Computed values

Compound	Space group	Method	Result
monoclinic Y$_4$GeBiTe$_2$	#10	r2SCAN+rVV10	band centre from the Fermi level (filled shells, Bi 6s) -11.42 eV; electrons per atom (filled shells, Bi 6p) 3.8; band centre from the Fermi level (filled shells, Bi 6p) -2.80 eV; electrons per atom (filled shells, Te 5s) 1.7; band centre from the Fermi level (filled shells, Te 5s) -12.44 eV; electrons per atom (filled shells, Te 5p) 4.6
CeSBr3	C2/m	r2SCAN+U	band centre from the Fermi level (filled shells, Br 4p) -1.84 eV
Sc5As4Te	Immm	DFT-r2SCAN	band centre from the Fermi level (filled shells, Te 5s) -12.65 eV; electrons per atom (filled shells, Te 5p) 4.6; band centre from the Fermi level (filled shells, Te 5p) -4.25 eV
hexagonal Y$_2$PdAs$_2$	#186	DFT-r2SCAN	band centre from the Fermi level (filled shells, As 4p) -3.23 eV
monoclinic Cu$_2$HgSnTeSe$_3$	#8	r2SCAN+rVV10	band centre from the Fermi level (filled shells, Se 4p) -3.72 eV
tetragonal PuAuBi$_2$	#129	r2SCAN+rVV10	band centre from the Fermi level (filled shells, Bi 6s) -11.01 eV; electrons per atom (filled shells, Bi 6p) 3.2; band centre from the Fermi level (filled shells, Bi 6p) -2.81 eV